Ca2MgBiSb (Cmc2_1)
functional: r2SCAN+rVV10 and r2SCAN
Fröhlich α (electrons): 0.764
electron polaron binding energy E_p: 15 meV
polaron-renormalized electron effective mass: 0.36 m_e
hole Fröhlich coupling constant: 0.593
binding energy of the hole polaron: 13 meV
polaronic hole mass: 0.25 m_e

AgBO2 (I-42d)
functional: DFT-r2SCAN
Fröhlich α (electrons): 1.39
electron polaron binding energy E_p: 116 meV
polaron-renormalized electron effective mass: 0.62 m_e
average LO phonon energy: 82 meV

Lu2Zr2O7 (C2/m)
functional: DFT-r2SCAN
Fröhlich α (electrons): 1.94
electron polaron binding energy E_p: 136 meV
polaron-renormalized electron effective mass: 0.73 m_e
hole Fröhlich coupling constant: 4.57
binding energy of the hole polaron: 330 meV
average LO phonon energy: 68 meV

ordered SnSe0.25S0.75 (Pm)
functional: r2SCAN+rVV10 and r2SCAN
Fröhlich α (electrons): 0.492
electron polaron binding energy E_p: 14 meV
polaron-renormalized electron effective mass: 0.31 m_e
hole Fröhlich coupling constant: 0.778
binding energy of the hole polaron: 23 meV
polaronic hole mass: 0.65 m_e

Ba4Ta2WO12 (R3m)
functional: DFT-r2SCAN
Fröhlich α (electrons): 3.69
electron polaron binding energy E_p: 234 meV
average LO phonon energy: 61 meV

β-AgVO3 (Cm)
functional: DFT-r2SCAN
Fröhlich α (electrons): 3.81
electron polaron binding energy E_p: 202 meV
polaron-renormalized electron effective mass: 11 m_e
hole Fröhlich coupling constant: 5.55
average LO phonon energy: 52 meV

Ca2CrN3 (P-1)
functional: DFT-r2SCAN
Fröhlich α (electrons): 1.88
electron polaron binding energy E_p: 104 meV
polaron-renormalized electron effective mass: 2.2 m_e
hole Fröhlich coupling constant: 2.17
binding energy of the hole polaron: 120 meV
polaronic hole mass: 3.3 m_e

ordered Ga0.5Al1.5O3 (P-1)
functional: DFT-r2SCAN
Fröhlich α (electrons): 1.57
electron polaron binding energy E_p: 146 meV
polaron-renormalized electron effective mass: 0.51 m_e
hole Fröhlich coupling constant: 4.92
binding energy of the hole polaron: 485 meV
average LO phonon energy: 91 meV

CaAg2SnSe4 (I222)
functional: r2SCAN+rVV10 and r2SCAN
Fröhlich α (electrons): 1.08
electron polaron binding energy E_p: 19 meV
polaron-renormalized electron effective mass: 0.35 m_e
hole Fröhlich coupling constant: 1.21
binding energy of the hole polaron: 21 meV
polaronic hole mass: 0.45 m_e

RbSO2F (P2_1/m)
functional: DFT-r2SCAN
Fröhlich α (electrons): 11.5
hole Fröhlich coupling constant: 13.3
average LO phonon energy: 29 meV

CdP2O6 (C2/c)
functional: DFT-r2SCAN
Fröhlich α (electrons): 2.80
electron polaron binding energy E_p: 154 meV
polaron-renormalized electron effective mass: 0.90 m_e
hole Fröhlich coupling constant: 6.64
average LO phonon energy: 53 meV

BaAgP3O9 (P2_12_12_1)
functional: DFT-r2SCAN
Fröhlich α (electrons): 3.40
electron polaron binding energy E_p: 147 meV
polaron-renormalized electron effective mass: 1.1 m_e
average LO phonon energy: 41 meV